formula & symmetry & method & result \\
\hline
tantalum hafnium zirconium silicide (Ta$_{3}$Hf$_{4}$ZrSi$_{8}$) & #25 & PET-OMat-S (machine-learned potential) & volume of the conventional unit cell (16 atoms) 274.8 Å³ \\
Cr7O12 & P-1 & r²SCAN+U & cell volume 190.8 Å³; number of atoms in the cell 19 \\
CuCs$_{5}$SbAs & #160 & PET-MAD-S 1.6 (machine-learned potential) & unit-cell volume (hexagonal axes, 24 atoms) 991.2 Å³; volume per atom 41.30 Å³ \\
vanadium sulfide (V$_{10}$S$_{21}$) & #2 & r²SCAN+rVV10 & unit-cell volume (62 atoms) 1151 Å³; volume per atom 18.57 Å³ \\
Mg6ZnGa & I4/mmm & r2SCAN & unit-cell volume (16 atoms) 324.8 Å³ \\
lead fluoride (PbF$_{3}$) & #225 & HSE06 & unit cell volume 733.0 Å³; number of formula units Z 8 \\
niobium germanide (Nb$_{2}$Ge) & #189 & r2SCAN & volume of the unit cell 154.0 Å³; number of atoms in the cell 9; volume per atom 17.11 Å³ \\
zirconium thallium nitride (Zr$_{3}$Tl$_{2}$N$_{2}$) & #166 & r2SCAN & volume of the unit cell (hexagonal axes, 21 atoms) 365.0 Å³ \\
AuAs & I4/mmm & PBEsol & volume of the unit cell 154.0 Å³; number of atoms in the cell 8; volume per atom 19.25 Å³ \\
wurtzite SiGe & P63mc & r2SCAN & conventional cell volume (4 atoms) 85.16 Å³; volume per atom 21.29 Å³ \\
tantalum nitride & #221 & LDA & cell volume (6 atoms) 73.09 Å³ \\
C$_{2}$GeSi$_{5}$ & #156 & LDA & unit-cell volume 117.1 Å³; number of formula units Z 1; volume per atom 14.64 Å³ \\
scandium platinum selenide (Sc$_{2}$Pt$_{2}$Se$_{7}$) & #227 & PET-OMat-S (machine-learned potential) & cell volume 1993 Å³; number of atoms in the cell 88; volume per atom 22.65 Å³ \\
Ta-Mo compound TaMo$_{3}$ & #129 & EAM (force field) & volume of the conventional unit cell 128.9 Å³; number of atoms in the cell 8; volume per atom 16.12 Å³ \\
calcium cobalt germanide (CaCo$_{2}$Ge$_{2}$) & #139 & r2SCAN & volume of the conventional unit cell (Z = 2) 160.1 Å³ \\
hexagonal pentatitanium trisilicide & - & r2SCAN & unit cell volume (16 atoms) 245.4 Å³ \\
sodium nickel aluminum oxide (NaNi$_{2}$AlO$_{6}$) & #12 & r²SCAN+rVV10 & volume of the unit cell (20 atoms) 221.4 Å³ \\
molybdenum carbide (Mo$_{6}$C$_{5}$) & #12 & MACE-MPA-0 (machine-learned potential) & volume of the conventional unit cell (22 atoms) 251.8 Å³ \\
A15 triniobium aluminide & #223 & OFR2 & volume of the unit cell (8 atoms) 138.0 Å³ \\
1T-zirconium disulfide & #164 & optB86b-vdW & volume of the unit cell (3 atoms) 67.38 Å³; volume per atom 22.46 Å³ \\
Bi2O3 & P-3m1 & r2SCAN & cell volume 76.60 Å³; number of formula units Z 1 \\
thallium silver sulfide (TlAgS$_{2}$) & #13 & r2SCAN & unit-cell volume 205.6 Å³; number of atoms in the cell 8 \\
ZrSi$_{4}$C$_{3}$Ge$_{2}$ & #156 & PBE & volume of the unit cell (10 atoms) 144.4 Å³ \\
gallium aluminum arsenide (Ga$_{4}$AlAs$_{5}$) & #82 & r2SCAN & unit-cell volume 455.4 Å³; number of formula units Z 2 \\